First-principles data

potassium beryllium zinc arsenide K2BeZnAs2 [#59] by HSE -> calculated lowest direct bandgap 1.54 eV
yttrium scandium aluminum oxide Y2ScAlO6 [#14] by HSE -> calculated lowest direct bandgap 6.47 eV
GaAsO4 [C2221] by HSE -> calculated lowest direct bandgap 5.40 eV
potassium thallium iodide KTlI2 [#141] by HSE -> calculated lowest direct bandgap 3.57 eV
Ba2(NO2)(OH)3 [#38] by HSE06+D3 -> calculated lowest direct bandgap 4.49 eV, ρ_calc 4.08 g/cm^3, formation energy with respect to competing phases 34 meV per atom
TaOF3 [#63] by HSE -> calculated lowest direct bandgap 5.99 eV, calculated band-gap energy (incl. SOC) 5.96 eV, ρ_calc 4.82 g/cm^3, formation energy with respect to competing phases 36 meV per atom
LaMgO(BO3) [Pnma] by HSE -> calculated lowest direct bandgap 6.35 eV, ρ_calc 4.85 g/cm^3, formation energy with respect to competing phases 67 meV per atom
Co3(PO4)2(OH)2 [#2] by r2SCAN+U -> calculated lowest direct bandgap 1.22 eV
BaMgAs2O7 [#14] by HSE -> calculated lowest direct bandgap 5.74 eV
CuBSeS [#24] by HSE -> calculated lowest direct bandgap 2.58 eV
barium copper titanium selenide BaCu2TiSe4 [#40] by HSEsol -> calculated lowest direct bandgap 2.08 eV, ρ_calc 5.42 g/cm^3, formation energy with respect to competing phases -21 meV per atom
thallium calcium fluoride TlCaF3 [#74] by HSE -> calculated lowest direct bandgap 5.27 eV, calculated band-gap energy (incl. SOC) 5.07 eV